Simulation summary

DFT (r2SCAN) run on Ta3NbO6F6 in Pm finished: total magnetic moment = 0.00 μB/formula unit
DFT (LDA) run on ThCr2Si2-type LaCo2P2 in I4/mmm (remark: other calculations of this phase find no net moment) finished: total magnetic moment = 0.57 μB/formula unit
DFT (r2SCAN) run on NaAgMnTe2 in Cm finished: total magnetic moment = 0.00 μB/formula unit
DFT (r2SCAN) run on ZrTiNi2 in Amm2 finished: total magnetic moment = 0.00 μB/formula unit
DFT (r2SCAN) run on HfAl4GeSb in P2_1/c finished: total magnetic moment = 0.00 μB/formula unit
BEEF-vdW run on CeLuK2F8 in P4/mmm (remark: another spin order may be lower) finished: total magnetic moment = 1.00 μB/formula unit
r2SCAN+rVV10 run on tin(II) bromide in Pnna finished: total magnetic moment = 0.00 μB/formula unit
r2SCAN+D3(BJ) run on TaReS3Te in P3m1 (remark: another spin order may be lower) finished: total magnetic moment = 1.00 μB/formula unit
DFT (PBEsol) run on Ti6Ag3Au5 in Amm2 (remark: another spin order may be lower) finished: total magnetic moment = 0.61 μB/formula unit
hybrid DFT (HSE06) run on cubic zinc sulfide finished: total magnetic moment = 0.00 μB/formula unit
DFT (PBEsol) run on RuCo2GeSi2 in P4mm (remark: another spin order may be lower) finished: total magnetic moment = 0.80 μB/formula unit
r2SCAN+rVV10 run on ScCu2As2 in P-3m1 finished: total magnetic moment = 0.00 μB/formula unit
AM05 run on MgWCo4Ga2 in P4/mmm (remark: another spin order may be lower) finished: total magnetic moment = 2.13 μB/formula unit
HSE06+D3 run on CuBeAuSnTe4 in I-4 finished: total magnetic moment = 0.00 μB/formula unit
DFT (LDA) run on Rb2MnPbS4 in I-42m (remark: not the ground state) finished: total magnetic moment = 0.00 μB/formula unit
r2SCAN+rVV10 run on gold(III) oxide in Fdd2 finished: total magnetic moment = 0.00 μB/formula unit
r2SCAN+rVV10 run on Ca2ZnTe in Fm-3m finished: total magnetic moment = 0.35 μB/formula unit
hybrid DFT (HSE06) run on lithium manganese phosphate in I-4 (remark: other calculations of this phase find no net moment) finished: total magnetic moment = 5.00 μB/formula unit
DFT (r2SCAN) run on Hg2SnCl6 in R3m finished: total magnetic moment = 0.00 μB/formula unit
r2SCAN0 run on L12 ScPt3 finished: total magnetic moment = 0.39 μB/formula unit
DFT (r2SCAN) run on LiCoAs in P-62m finished: total magnetic moment = 0.00 μB/formula unit
r2SCAN+U run on AgFe4F14 in P-1 finished: total magnetic moment = 0.00 μB/formula unit
revPBE run on MoCrSi2 in P2_1 (remark: doubtful; another spin order may be lower) finished: total magnetic moment = 0.85 μB/formula unit
rev-vdW-DF2 run on MnV2S6 in C2/m finished: total magnetic moment = 0.86 μB/formula unit
DFT (r2SCAN) run on RbTiF5 in Pmmn finished: total magnetic moment = 0.00 μB/formula unit
WC run on EuPb3 in P4/mmm finished: total magnetic moment = 0.00 μB/formula unit
DFT (r2SCAN) run on ErPd2Si2 in I4/mmm (remark: 4f moments left out) finished: total magnetic moment = 0.00 μB/formula unit
mBEEF run on Fe3As in P6_3/mmc finished: total magnetic moment = 7.58 μB/formula unit
DFT (r2SCAN) run on Sc2FeAl8 in P4/mmm finished: total magnetic moment = 0.00 μB/formula unit
DFT (r2SCAN) run on TaNbIr in I4mm finished: total magnetic moment = 0.00 μB/formula unit
DFT (r2SCAN) run on Ca2YO3 in Immm finished: total magnetic moment = 0.00 μB/formula unit
HISS run on Mn2Cr3GaS8 in R-3m (remark: not the ground state) finished: total magnetic moment = 19.00 μB/formula unit